First-principles data

We ran DFT-r2SCAN on hexagonal VRuB (No. 189) and found that its DOS at the Fermi level is 0.46 per eV per atom.